1. amorphous Ta65Ir21Si14: DFT-r2SCAN (remark: a learned potential made the glass; this method failed its lab check) total thermal conductivity (300 K) 4.41 W/m·K, 300 K electronic heat conductivity λe 3.92 W/m·K, phononic thermal conductivity kph at 300 K 0.49 W/m·K